DFT results

Fe2La2S5 [Cmc2_1], for T = 300 K by r²SCAN => lattice thermal conductivity κL of an individual 100 nm crystallite along the a axis 0.87 W/(m·K), single-grain lattice thermal conductivity κl (b axis, 100 nm grain) 0.70 W/(m·K), intragrain lattice thermal conductivity along c for a grain size of 100 nm 0.63 W/(m·K)
CoSr2O2Cl2 [I4/mmm], for T = 600 K by r2SCAN+U => lattice thermal conductivity κL of an individual 100 nm crystallite along the a axis 2.3 W/(m·K), single-grain lattice thermal conductivity κl (b axis, 100 nm grain) 2.3 W/(m·K), intragrain lattice thermal conductivity along c for a grain size of 100 nm 0.55 W/(m·K)
CoZnMgF6 [P-31c], for T = 300 K by r2SCAN+U => lattice thermal conductivity κL of an individual 100 nm crystallite along the a axis 5.1 W/(m·K), single-grain lattice thermal conductivity κl (b axis, 100 nm grain) 5.1 W/(m·K), intragrain lattice thermal conductivity along c for a grain size of 100 nm 4.9 W/(m·K)
CdCeAsO [P4/nmm], for T = 300 K by r²SCAN => lattice thermal conductivity κL of an individual 100 nm crystallite along the a axis 2.3 W/(m·K), single-grain lattice thermal conductivity κl (b axis, 100 nm grain) 2.3 W/(m·K), intragrain lattice thermal conductivity along c for a grain size of 100 nm 0.81 W/(m·K)
BiMgBa2Sb [Cmc2_1], for T = 600 K by r2SCAN+rVV10 => lattice thermal conductivity κL of an individual 100 nm crystallite along the a axis 0.85 W/(m·K), single-grain lattice thermal conductivity κl (b axis, 100 nm grain) 0.46 W/(m·K), intragrain lattice thermal conductivity along c for a grain size of 100 nm 0.62 W/(m·K)
nickel arsenate [Cmce], for T = 300 K by r2SCAN+U => lattice thermal conductivity κL of an individual 100 nm crystallite along the a axis 8.4 W/(m·K), single-grain lattice thermal conductivity κl (b axis, 100 nm grain) 6.6 W/(m·K), intragrain lattice thermal conductivity along c for a grain size of 100 nm 8.6 W/(m·K)
BeMgO2 [Pna2_1], for T = 600 K by r²SCAN => lattice thermal conductivity κL of an individual 100 nm crystallite along the a axis 7.6 W/(m·K), single-grain lattice thermal conductivity κl (b axis, 100 nm grain) 8.0 W/(m·K), intragrain lattice thermal conductivity along c for a grain size of 100 nm 8.7 W/(m·K)
CuBa2O2Cl [R-3m], for T = 300 K by r²SCAN => lattice thermal conductivity κL of an individual 100 nm crystallite along the a axis 3.0 W/(m·K), single-grain lattice thermal conductivity κl (b axis, 100 nm grain) 3.0 W/(m·K), intragrain lattice thermal conductivity along c for a grain size of 100 nm 2.1 W/(m·K)
double perovskite WCoCa2O6, for T = 300 K by r2SCAN+U => lattice thermal conductivity κL of an individual 100 nm crystallite along the a axis 3.4 W/(m·K), single-grain lattice thermal conductivity κl (b axis, 100 nm grain) 3.3 W/(m·K), intragrain lattice thermal conductivity along c for a grain size of 100 nm 3.5 W/(m·K)
CaBaAs2 [P-6m2], for T = 600 K by r2SCAN+rVV10 => lattice thermal conductivity κL of an individual 100 nm crystallite along the a axis 1.6 W/(m·K), single-grain lattice thermal conductivity κl (b axis, 100 nm grain) 1.6 W/(m·K), intragrain lattice thermal conductivity along c for a grain size of 100 nm 1.7 W/(m·K)
potassium dithiomolybdate [C2/c], for T = 300 K by r2SCAN+rVV10 => lattice thermal conductivity κL of an individual 100 nm crystallite along the a axis 0.95 W/(m·K), single-grain lattice thermal conductivity κl (b axis, 100 nm grain) 0.89 W/(m·K), intragrain lattice thermal conductivity along c for a grain size of 100 nm 0.92 W/(m·K)
SrGa4S7 [Pmn21], at 600 K by r²SCAN => lattice thermal conductivity κL of an individual 100 nm crystallite along the a axis 0.49 W/(m·K), single-grain lattice thermal conductivity κl (b axis, 100 nm grain) 0.63 W/(m·K), intragrain lattice thermal conductivity along c for a grain size of 100 nm 0.57 W/(m·K)